Computed values

[DFT-r2SCAN] Ba6MgIn [I4/mmm]: distance to the convex hull = 15 meV atom⁻¹, atomisation energy per atom = 2.22 eV atom⁻¹, N(EF) = 0.50 per eV per atom, band-structure Sommerfeld coefficient γ_band = 9.36 mJ/(mol K²), crystallographic density Dx = 3.71 g/cc
[DFT-r2SCAN] trigonal SrCaAu2Al2 [P-3m1, no. 164]: distance to the convex hull = 62 meV atom⁻¹, atomisation energy per atom = 3.64 eV atom⁻¹, N(EF) = 0.54 per eV per atom, band-structure Sommerfeld coefficient γ_band = 7.68 mJ/(mol K²), crystallographic density Dx = 6.70 g/cc, formation energy with SOC = -0.678 eV atom⁻¹
[DFT-r2SCAN] Mg5NiAg4 [P4/mmm]: distance to the convex hull = 24 meV atom⁻¹, atomisation energy per atom = 2.64 eV atom⁻¹, N(EF) = 0.35 per eV per atom, band-structure Sommerfeld coefficient γ_band = 8.2 mJ/(mol K²), crystallographic density Dx = 5.92 g/cc
[DFT-r2SCAN] YScMg4Zn2 [P-4m2]: distance to the convex hull = 61 meV atom⁻¹, atomisation energy per atom = 2.41 eV atom⁻¹, N(EF) = 0.39 per eV per atom, band-structure Sommerfeld coefficient γ_band = 7.44 mJ/(mol K²), crystallographic density Dx = 3.64 g/cc
[DFT-r2SCAN] tetragonal FeNi8 [I4/mmm, no. 139]: distance to the convex hull = 0.0 meV atom⁻¹, atomisation energy per atom = 4.71 eV atom⁻¹, N(EF) = 0.64 per eV per atom, band-structure Sommerfeld coefficient γ_band = 13.68 mJ/(mol K²), crystallographic density Dx = 9.13 g/cc
[DFT-r2SCAN] monoclinic Sc5ZrN4 [C2/m, no. 12]: distance to the convex hull = 58 meV atom⁻¹, atomisation energy per atom = 6.20 eV atom⁻¹, N(EF) = 0.31 per eV per atom, band-structure Sommerfeld coefficient γ_band = 7.4 mJ/(mol K²), crystallographic density Dx = 4.37 g/cc
[DFT-r2SCAN] orthorhombic Ca4RhCu3 [Pmm2, no. 25]: distance to the convex hull = 23 meV atom⁻¹, atomisation energy per atom = 3.37 eV atom⁻¹, N(EF) = 0.52 per eV per atom, band-structure Sommerfeld coefficient γ_band = 9.76 mJ/(mol K²), crystallographic density Dx = 4.06 g/cc
[DFT-r2SCAN] Hf2CuSi2 [C2/m]: distance to the convex hull = 9 meV atom⁻¹, atomisation energy per atom = 5.91 eV atom⁻¹, N(EF) = 0.36 per eV per atom, band-structure Sommerfeld coefficient γ_band = 4.20 mJ/(mol K²), crystallographic density Dx = 10.03 g/cc, formation energy with SOC = -0.723 eV atom⁻¹